Simulation summary

MACE-MPA-0 (machine-learned potential) predicts that Zn5S2Se3 [Imm2] has a cell volume V (20 atoms) of 445.7 Å³.
GGA-PBE predicts that Ba3Pb3Nb4S16 [#12] has a volume of the conventional unit cell of 1521 Å³ and a number of atoms in the cell of 52.
MACE-MPA-0 (machine-learned potential) predicts that ThNiAl [#189] has a cell volume V (9 atoms) of 175.0 Å³.
GGA-PBE predicts that GaAl5As5P [#25] has a unit cell volume of 277.2 Å³, a number of formula units Z of 1 and a volume per atom of 23.10 Å³.
rVV10 gives manganous bromide [#12] a volume of the unit cell (6 atoms) of 160.9 Å³ and a volume per atom of 26.82 Å³.
GGA-PBEsol predicts that In2Ga4PAs5 [#25] has a cell volume V (Z = 1) of 287.0 Å³.
r²SCAN+U gives FeRuF8 [C2/m] a unit cell volume (40 atoms) of 624.0 Å³ and a volume per atom of 15.60 Å³.
r²SCAN predicts that HfTaW3C2 [#107] has a volume of the conventional unit cell of 192.6 Å³ and a number of atoms in the cell of 14.
r²SCAN predicts that Zr15GeO32 [#1] has a volume of the conventional unit cell of 562.6 Å³ and a number of atoms in the cell of 48.
HSE predicts that Sc8Sn2SeS5 [#71] has a unit cell volume of 634.7 Å³ and a number of atoms in the cell of 32.
HSE12s gives Sr2MgGa7 [#21] a cell volume V of 436.6 Å³ and a number of formula units Z of 2.
HSE gives Cu2InBTe2Se2 [#1] a unit-cell volume of 186.5 Å³ and a number of atoms in the cell of 8.
vdW-DF gives SnAl2 [#58] (remark: doubtful: it relaxed to a cell whose proportions differ from the given one's by over 8%) a volume of the conventional unit cell (6 atoms) of 157.2 Å³ and a volume per atom of 26.20 Å³.
r²SCAN gives ScZrNiSi2 [#12] a unit cell volume of 319.6 Å³ and a number of formula units Z of 4.
r²SCAN gives MgGa5O8 [#216] a volume of the unit cell of 595.8 Å³ and a number of atoms in the cell of 56.
PET-MAD-S 1.6 (machine-learned potential) predicts that TaNb3P4 [#5] has a unit cell volume of 254.7 Å³ and a number of formula units Z of 2.